Computed values

Compound; Space group; System; experiment; Theory; Remark; Result
stannous sulfate (SnSO₄); #14; -; SnSO4 (Pnma): density = 4.15 g/cm³; DFT (r2SCAN); -; "modulus of rigidity (G) 12.3 GPa; Young's modulus 29.5 GPa; Poisson's coefficient ν 0.20; crystallographic density Dx 3.92 g/cc; K 9.9 GPa; universal elastic anisotropy (AU) 2.9"
Pb2CdBr6; P-3; -; -; r²SCAN+rVV10; -; "EFG Vzz (Pb) 0.82 ×10²¹ V/m²; asymmetry parameter of the electric field gradient at Pb 0.00; EFG Vzz (Cd) 2.56 ×10²¹ V/m²; asymmetry parameter of the electric field gradient at Cd 0.00; EFG Vzz (Br) 7.54 ×10²¹ V/m²; asymmetry parameter of the electric field gradient at Br 0.62"
amorphous Te₀.₅₁Sb₀.₄₉; -; -; -; r²SCAN+rVV10; "a learned potential made the glass; this method failed its lab check; its conductivities tend to be low"; "vibrational thermal conductivity at 100 K in the Allen–Feldman model 0.155 W/mK; vibrational thermal conductivity at 150 K in the Allen–Feldman model 0.161 W/mK; vibrational thermal conductivity at 200 K in the Allen–Feldman model 0.164 W/mK; vibrational thermal conductivity at 250 K in the Allen–Feldman model 0.165 W/mK; vibrational thermal conductivity at 400 K in the Allen–Feldman model 0.166 W/mK; vibrational thermal conductivity at 500 K in the Allen–Feldman model 0.167 W/mK"
Cu1 Sc1 Se3 Sn1; #63; -; -; DFT (r2SCAN); -; V/N 21.9 Å^3/atom
Ca3 O18 Sc2 Se6; #167; -; -; DFT (r2SCAN); -; "one-dimensional rms displacement of Ca atoms at 0 K 0.051 Å; one-dimensional rms displacement of Sc atoms at 0 K 0.043 Å; one-dimensional rms displacement of Se atoms at 0 K 0.041 Å; one-dimensional rms displacement of O atoms at 0 K 0.062 Å"
C₂H₇GdO₈S; #2; -; -; r²SCAN+rVV10; -; "EFG Vzz (Gd) 5.52 ×10²¹ V/m²; asymmetry parameter of the electric field gradient at Gd 0.48; magnitude of the Gd quadrupole coupling constant 170 MHz; highest zero-field quadrupole resonance frequency of the Gd nuclei 88.0 MHz; EFG Vzz (S) -1.02 ×10²¹ V/m²; asymmetry parameter of the electric field gradient at S 0.91"
ordered W₀.₅Mo₀.₅Se₂; #187; Se 3d5/2 core electrons; -; hybrid DFT (HSE06); -; binding energy below the valence band edge 53.42 eV
film of Mg₂NF(001) on KMnF₃(100); -; -; -; r²SCAN+rVV10 with HSE06 band edges; -; "barrier height for holes going from the film to the substrate 0.291 eV; barrier height for electrons going from the substrate to the film -1.11 eV"